Calculated properties

r2SCAN run on Sc₂PdAu (space group P4/mmm) finished: shear modulus G = 37.7 GPa, elastic modulus = 102 GPa, Poisson ratio = 0.36, ρ_calc = 8.76 g/cm^3, bulk modulus of elasticity = 119 GPa, AU = 0.11
r2SCAN run on Hf₂ZrPd₄Sb₄ (space group I4̄2m) finished: shear modulus G = 46.4 GPa, elastic modulus = 123 GPa, Poisson ratio = 0.32, ρ_calc = 9.04 g/cm^3, bulk modulus of elasticity = 114 GPa, AU = 0.21
r2SCAN run on LaRuAsN (space group P4/nmm) finished: shear modulus G = 79.0 GPa, elastic modulus = 203 GPa, Poisson ratio = 0.28, ρ_calc = 7.89 g/cm^3, bulk modulus of elasticity = 153 GPa, AU = 0.09
r2SCAN run on Zr₅BSb₃ (space group P6₃/mcm) finished: shear modulus G = 80.9 GPa, elastic modulus = 200 GPa, Poisson ratio = 0.23, ρ_calc = 7.64 g/cm^3, bulk modulus of elasticity = 125 GPa, AU = 0.03
r2SCAN run on LaMg₄Zn (space group P6̄2m) finished: shear modulus G = 25.6 GPa, elastic modulus = 64.2 GPa, Poisson ratio = 0.26, ρ_calc = 3.49 g/cm^3, bulk modulus of elasticity = 43.7 GPa, AU = 1.0
r2SCAN+rVV10 run on In₃AsSe₃ (space group Cm) finished: shear modulus G = 16.9 GPa, elastic modulus = 43.3 GPa, Poisson ratio = 0.28, ρ_calc = 5.33 g/cm^3, bulk modulus of elasticity = 32.8 GPa, AU = 1.3
r2SCAN run on Zr₁₀In₃Bi₃ (space group P6̄2m) finished: shear modulus G = 46 GPa, elastic modulus = 119 GPa
r2SCAN run on Sr₂Au₄ZnSi₃ (space group P4̄m2) finished: shear modulus G = 35.7 GPa, elastic modulus = 95.0 GPa, Poisson ratio = 0.33, ρ_calc = 9.19 g/cm^3, bulk modulus of elasticity = 91.9 GPa, AU = 0.50